[r²SCAN] BeB2C2 (Pmmn): electron–LO-phonon coupling constant α_e = 0.130, E_b (electron polaron) = 15 meV, polaron effective mass m*_p (electron) = 0.21 m0, hole Fröhlich parameter α_h = 0.303, E_b (hole polaron) = 34 meV
[r2SCAN+rVV10 and r2SCAN] Bi2AlSe2BrCl4 (P-1, No. 2): electron–LO-phonon coupling constant α_e = 1.96, E_b (electron polaron) = 38 meV, polaron effective mass m*_p (electron) = 0.43 m0, hole Fröhlich parameter α_h = 3.73, E_b (hole polaron) = 75 meV, polaron-renormalised hole mass = 3.3 m0